DFT results

crystal; space group; method; result
CaPdAg4; F-43m, cubic; DFT-r2SCAN; "interband ε2 (3 eV) 7.8; interband ε2 (5 eV) 5.4"
Pd4Au4Zn; I4/mmm, tetragonal; DFT-r2SCAN; "interband ε2 (3 eV) 11; interband ε2 (5 eV) 5.2"
Ca2Rh; Fm-3m, cubic; DFT-r2SCAN; "interband ε2 (3 eV) 9.0; interband ε2 (5 eV) 3.0"
CeFeSiN; P4/nmm, tetragonal; DFT-r2SCAN; "interband ε2 (3 eV) 9.0; interband ε2 (5 eV) 6.9"
ScPd4Au4; I4/mmm, tetragonal; DFT-r2SCAN; "interband ε2 (3 eV) 16; interband ε2 (5 eV) 5.8"
Mn4Co3Ru; Pmmm, orthorhombic; DFT-r2SCAN; "interband ε2 (0.5 eV) 103; interband ε2 (0.75 eV) 59; interband ε2 (1 eV) 35; interband ε2 (1.25 eV) 23; interband ε2 (1.5 eV) 17; interband ε2 (2 eV) 16"
ordered Ta0.5Nb0.5Ga; Pmc2_1, orthorhombic; DFT-r2SCAN; "interband ε2 (3 eV) 15; interband ε2 (5 eV) 8.1"
Mg3Rh2In2; R-3m, rhombohedral; DFT-r2SCAN; "interband ε2 (3 eV) 13; interband ε2 (5 eV) 6.4"
Ca2Ir2Zn3Ga; Cm, monoclinic; DFT-r2SCAN; "interband ε2 (3 eV) 8.7; interband ε2 (5 eV) 4.0"
Sr2Rh3ZnSn4; P-4m2, tetragonal; DFT-r2SCAN; "interband ε2 (0.5 eV) 75; interband ε2 (0.75 eV) 41; interband ε2 (1 eV) 28; interband ε2 (1.25 eV) 21; interband ε2 (1.5 eV) 13; interband ε2 (2 eV) 11"
Ir2Al2Si; P-3m1, trigonal; DFT-r2SCAN; "interband ε2 (0.5 eV) 14; interband ε2 (0.75 eV) 15; interband ε2 (1 eV) 18; interband ε2 (1.25 eV) 15; interband ε2 (1.5 eV) 11; interband ε2 (2 eV) 5.8"
BiSn4Se5; I4, tetragonal; r²SCAN+rVV10; "interband ε2 (3 eV) 18; interband ε2 (5 eV) 4.2"